Calculations on Ag1 Fe1 O7 V2 [P-1] with r2SCAN+U yield an average self-force constant of Ag of 67 N/m, an average self-force constant of Fe of 212 N/m, an average self-force constant of V of 741 N/m and an average self-force constant of O of 236 N/m.

With r2SCAN, we obtain for orthorhombic perovskite SrZrO$_{3}$ [Pnma] an average self-force constant of Sr of 106 N/m, an average self-force constant of Zr of 353 N/m and an average self-force constant of O of 166 N/m.